## KCd2MoF8 [P2/m]
hybrid DFT (HSE06) results
sizes of the largest moments within atomic spheres (Mo): 1.75 μB

## LaAgOTe [P4/nmm], electrons
r2SCAN with spin–orbit coupling results
Seebeck coefficient at 900 K (doping 1e+18 per cm³): -790 μV/K
Seebeck coefficient at 900 K (doping 1e+19 per cm³): -592 μV/K
Seebeck coefficient at 900 K (doping 1e+20 per cm³): -394 μV/K
Seebeck coefficient at 900 K (doping 1e+21 per cm³): -200 μV/K

## Sr2Ga3 [Cmcm]
r2SCAN, from the Fermi surface results
mean plasma frequency: 2.77 eV

## Sc2AlN3 [Immm], at 2.5 GPa
PET-OMat-S (machine-learned potential) results
volume: 10.5 Å³/atom

## Y2P4O13 [C2221]
DFT (r2SCAN) results
highest polar longitudinal frequency: 1345 cm-1

## RbBa2Cr2F11 [I4/mmm]
r2SCAN+U results
energy above hull: 1 meV/atom
density: 4.17 g/cm³

## BeSiN2(010) [Pna21]/PbTe(110) [Fm-3m] junction
r2SCAN+rVV10 results
work of separation: 0.546 J/m²
shortest distance across: 2.53 Å
interface dipole: 0.809 eV

## LiErGe [P-62m], conduction-band electrons
r2SCAN with spin–orbit coupling results
remark: The undoped crystal's own electrons and holes change the coefficient by 10 μV/K or more up to 10²⁰ per cm³ at 300 K, up to 10²⁰ at 600 K and up to 10²⁰ at 900 K, and the second set's often at heavier doping and lower temperature too. Those values hang on the overlap, and on giving electrons and holes the same relaxation time. r2SCAN can close a real gap. In the DFT code and without spin-orbit coupling, HSE06 gives these bands no gap
highest power factor over relaxation time (300 K): 4.0 ×10¹⁰ W/(m K² s)
highest power factor over relaxation time (600 K): 10 ×10¹⁰ W/(m K² s)
highest power factor over relaxation time (900 K): 15 ×10¹⁰ W/(m K² s)

## ScPt2In [P63/mmc]
DFT (r2SCAN) results
nearest neighbours (Pt–Pt): 2.68 Å
nearest neighbours (Sc–Pt): 2.72 Å
nearest neighbours (Pt–In): 2.83 Å

## Ru2NiCu5 [P3m1]
DFT (PBEsol) results
remark: without LO-TO splitting
highest zone-center phonon: 284 cm-1

## Fm-3m Au(100) on Ibam SiSe2(110)
r2SCAN+rVV10 with HSE06 band edges results
remark: this method failed a lab check: a barrier's change between two metals on one substrate
electron barrier: 0.51 eV
hole barrier: 2.14 eV

## HfGa2Al8 [Immm]
DFT (r2SCAN) results
permittivity at 633 nm (ε1): -11
permittivity at 633 nm (ε2): 36

## CuAu4Al3 [I4/mmm]
DFT (r2SCAN) results
field gradient Vzz (Cu): -0.09 ×10²¹ V/m²
field gradient's asymmetry (Cu): 0.00
quadrupole coupling size (Cu): 0.504 MHz
highest NQR line (Cu): 0.252 MHz

## TlAuPuTe3 [Cmcm]
r2SCAN+rVV10 results
nearest neighbours (Au–Te): 2.75 Å
nearest neighbours (Pu–Te): 3.06 Å
nearest neighbours (Tl–Te): 3.44 Å

## K3WS4 [Pnma]
r2SCAN+rVV10 results
mean Bader basin volume (K): 21.6 Å³
mean Bader basin volume (W): 16.3 Å³
mean Bader basin volume (S): 35.7 Å³

## RbPbI3 [Pnma]
r2SCAN+rVV10 and r2SCAN results
electron Frohlich coupling: 3.69
electron polaron binding: 49 meV
mean longitudinal polar phonon: 13 meV